Computed values

## Fr3TiTe3 [C2/m]
r2SCAN+rVV10 results
nearest neighbours (Ti–Te): 2.66 Å
nearest neighbours (Fr–Te): 3.76 Å

## PdCuGa5 [C2/c]
r²SCAN results
nearest neighbours (Cu–Ga): 2.45 Å
nearest neighbours (Pd–Ga): 2.49 Å

## C12H12Cu3N8 [P-1]
r2SCAN+rVV10 results
nearest neighbours (C–H): 1.08 Å
nearest neighbours (C–N): 1.34 Å
nearest neighbours (Cu–N): 1.84 Å

## RbPuV2O8 [C2/m]
r²SCAN results
nearest neighbours (V–O): 1.61 Å
nearest neighbours (Pu–O): 2.11 Å
nearest neighbours (Rb–O): 2.99 Å

## Sr5Mg3 [P63/mcm]
r²SCAN results
nearest neighbours (Sr–Mg): 3.63 Å
nearest neighbours (Sr–Sr): 3.66 Å

## Sc3Mn3Al7Si5 [P63/mmc]
r²SCAN results
nearest neighbours (Mn–Si): 2.38 Å
nearest neighbours (Mn–Al): 2.51 Å
nearest neighbours (Sc–Si): 2.68 Å
nearest neighbours (Al–Al): 2.75 Å

## CdZn2(PO4)2 [P-1]
r²SCAN results
nearest neighbours (P–O): 1.53 Å
nearest neighbours (Zn–O): 1.99 Å
nearest neighbours (Cd–O): 2.18 Å

## Ba3In3Sn [C2/m]
r²SCAN results
nearest neighbours (In–Sn): 2.99 Å
nearest neighbours (In–In): 3.12 Å
nearest neighbours (Ba–Sn): 3.57 Å
nearest neighbours (Ba–In): 3.62 Å

## MgCdTe2 [P-4m2]
r2SCAN+rVV10 results
nearest neighbours (Mg–Te): 2.78 Å
nearest neighbours (Cd–Te): 2.83 Å

## C10H17Cl4N3V [P-1]
r2SCAN+rVV10 results
nearest neighbours (N–H): 1.02 Å
nearest neighbours (H–C): 1.08 Å
nearest neighbours (N–C): 1.35 Å
nearest neighbours (C–C): 1.38 Å
nearest neighbours (N–V): 1.66 Å
nearest neighbours (C–Cl): 1.73 Å

## Ba2Sr6MnTi7O24 [Cmm2]
r2SCAN+U results
nearest neighbours (Mn–O): 1.91 Å
nearest neighbours (Ti–O): 1.91 Å
nearest neighbours (Sr–O): 2.71 Å
nearest neighbours (Ba–O): 2.76 Å

## BaSrHfSnO6 [F-43m]
r²SCAN results
nearest neighbours (Sn–O): 2.05 Å
nearest neighbours (Hf–O): 2.07 Å
nearest neighbours (Ba–O): 2.91 Å
nearest neighbours (Sr–O): 2.91 Å

## V6InSn [Pm-3]
r²SCAN results
nearest neighbours (V–V): 2.51 Å
nearest neighbours (V–Sn): 2.81 Å
nearest neighbours (V–In): 2.82 Å

## RbAgBr6 [P-1]
r2SCAN+rVV10 results
nearest neighbours (Br–Br): 2.39 Å
nearest neighbours (Ag–Br): 2.51 Å
nearest neighbours (Rb–Br): 3.38 Å

## TiPt5As [P4/mmm]
r²SCAN results
nearest neighbours (Pt–As): 2.57 Å
nearest neighbours (Pt–Pt): 2.76 Å
nearest neighbours (Ti–Pt): 2.76 Å

## Rb2BaThO4 [P2/m]
r²SCAN results
nearest neighbours (Th–O): 2.27 Å
nearest neighbours (Ba–O): 2.66 Å
nearest neighbours (Rb–O): 2.90 Å

## NbRhGe [Pnma]
r²SCAN results
nearest neighbours (Rh–Ge): 2.44 Å
nearest neighbours (Nb–Ge): 2.71 Å

## MgPd7Sb2 [I4/mmm]
r²SCAN results
nearest neighbours (Pd–Sb): 2.63 Å
nearest neighbours (Mg–Pd): 2.79 Å
nearest neighbours (Pd–Pd): 2.79 Å

## type-I clathrate Ba4Si23
r²SCAN results
nearest neighbours (Si–Si): 2.32 Å
nearest neighbours (Ba–Si): 3.32 Å

## K2Ti2Sn2O7 [P-3m1]
r²SCAN results
nearest neighbours (Ti–O): 1.81 Å
nearest neighbours (Sn–O): 2.08 Å
nearest neighbours (K–O): 2.85 Å

## Ca2MgAsP [Cmc21]
r²SCAN results
nearest neighbours (Mg–P): 2.53 Å
nearest neighbours (Mg–As): 2.70 Å
nearest neighbours (Ca–P): 2.86 Å

## Cs2RbKV2O7 [C2/m]
r²SCAN results
nearest neighbours (V–O): 1.69 Å
nearest neighbours (Rb–O): 2.79 Å
nearest neighbours (K–O): 2.83 Å
nearest neighbours (Cs–O): 2.97 Å

## BaLaIn6 [Pmm2]
r²SCAN results
nearest neighbours (In–In): 3.10 Å
nearest neighbours (La–In): 3.41 Å
nearest neighbours (Ba–In): 3.54 Å

## TiNi4Al3 [P4/mmm]
r²SCAN results
nearest neighbours (Ni–Al): 2.51 Å
nearest neighbours (Ti–Ni): 2.51 Å